DFT results

Q: What does DFT-r2SCAN give for YSc2Fe (P4/mmm)?
A: The net magnetic moment μ is 0.15 μB/atom.

Task: estimate the DFT-r2SCAN result for Ho14Si3As13 (P-6m2, No. 187) (remark: 4f moments left out).
Answer: net magnetic moment μ 0.00 μB/atom

Task: estimate the r2SCAN+U result for Fe17O18 (P-1, No. 2).
Answer: net magnetic moment μ 0.00 μB/atom

Task: estimate the DFT-r2SCAN result for CdGa4ON4 (P63mc, No. 186).
Answer: net magnetic moment μ 0.00 μB/atom

Q: What does DFT-PBEsol give for U2NBiSe2 (P-4m2, No. 115)?
A: The net magnetic moment μ is 0.81 μB/atom.

Q: What does r2SCAN+rVV10 give for Ca3Fe2Si3O12 (Ia-3d) (remark: in its own antiferromagnetic order)?
A: The net magnetic moment μ is 0.00 μB/atom.

Task: estimate the r2SCAN+rVV10 result for CsPbRuBr6 (C2, No. 5).
Answer: net magnetic moment μ 0.11 μB/atom

Q: What does DFT-r2SCAN give for Ti2GaC MAX phase (P63/mmc)?
A: The net magnetic moment μ is 0.00 μB/atom.

Task: estimate the DFT-r2SCAN result for Co4Ge (C2/c, No. 15).
Answer: net magnetic moment μ 1.30 μB/atom

Task: estimate the r2SCAN+SOC result for CaMnS2O8 (C2/m).
Answer: net magnetic moment μ 0.42 μB/atom

Task: estimate the r2SCAN+rVV10 result for CsRbPuBr6 (P-31c).
Answer: net magnetic moment μ 0.44 μB/atom

Task: estimate the DFT-r2SCAN result for CrAu5 (C2/m, No. 12).
Answer: net magnetic moment μ 0.00 μB/atom

Task: estimate the DFT-r2SCAN result for WV3O8 (Cmmm, No. 65) (+2% (001) biaxial strain, out-of-plane dimension fixed).
Answer: net magnetic moment μ 0.42 μB/atom

Task: estimate the DFT-r2SCAN result for Te2SeO7 (Pmn21).
Answer: net magnetic moment μ 0.00 μB/atom

Task: estimate the r2SCAN+U result for Mg4V2O9 (P-3c1).
Answer: net magnetic moment μ 0.00 μB/atom

Task: estimate the DFT-r2SCAN result for Co7Si16As (Fm-3m, No. 225).
Answer: net magnetic moment μ 0.00 μB/atom

Q: What does DFT-r2SCAN give for CsIrPoO6 (Imma)?
A: The net magnetic moment μ is 0.00 μB/atom.

Task: estimate the r2SCAN+U result for LiCoPaO4 (Imma).
Answer: net magnetic moment μ 0.00 μB/atom

Task: estimate the r2SCAN+U result for Ca3Ti2Si4O14 (C2/c).
Answer: net magnetic moment μ 0.09 μB/atom

Q: What does DFT-r2SCAN give for CaCo3As2 (C2/m, No. 12)?
A: The net magnetic moment μ is 0.77 μB/atom.

Task: estimate the DFT-PBEsol result for Co2ZnSi (P4/mmm).
Answer: net magnetic moment μ 0.00 μB/atom

Q: What does r2SCAN+rVV10 give for Ti4Te5 (C2/c, No. 15) (remark: the magnetic order is undecided)?
A: The net magnetic moment μ is 0.24 μB/atom.

Task: estimate the revTPSS result for Sc2IrCo (P4/mmm, No. 123).
Answer: net magnetic moment μ 0.09 μB/atom

Task: estimate the r2SCAN+rVV10 result for La2TiWS6 (P21/m, No. 11).
Answer: net magnetic moment μ 0.00 μB/atom